Simulation summary

[DFT-r2SCAN] PbIn2S4 (Pnma, orthorhombic): calculated lowest direct bandgap = 2.06 eV
[DFT-HSE06] LiTaO3 (Pnma, orthorhombic): calculated lowest direct bandgap = 4.27 eV; vs measured: LiTaO3 (R3c): smallest direct gap 4.9 eV (298 K)
[DFT-HSE06] PtSnSe (Pca21): calculated lowest direct bandgap = 0.90 eV
[DFT-HSE06] AgCl2 (P42/m, tetragonal): calculated lowest direct bandgap = 1.72 eV, mass per unit volume = 3.07 g cm⁻³
[DFT-HSE06] Mg3CdO4 (Cmmm, orthorhombic): calculated lowest direct bandgap = 4.26 eV, mass per unit volume = 5.01 g cm⁻³, energy relative to competing phases = 76 meV per atom
[DFT-HSE06] CsGaTe2 (C2/c, monoclinic): calculated lowest direct bandgap = 2.38 eV
[DFT-HSE06] Hf2GeS6 (P-3m1, trigonal): calculated lowest direct bandgap = 1.99 eV
[DFT-HSE06] Y6PdI10 (P-1, triclinic): calculated lowest direct bandgap = 0.86 eV
[HSEsol] K2S3 (Cmc21, orthorhombic): calculated lowest direct bandgap = 2.41 eV, mass per unit volume = 2.20 g cm⁻³, energy relative to competing phases = -22 meV per atom; vs measured: density 2.102 g/cm³
[DFT-r2SCAN] CoAsS (Pmn21): calculated lowest direct bandgap = 1.07 eV
[DFT-HSE06] VO(OH) (Pnma, orthorhombic): calculated lowest direct bandgap = 2.42 eV
[DFT-HSE06] NiTe2 (C2/c, monoclinic): calculated lowest direct bandgap = 0.98 eV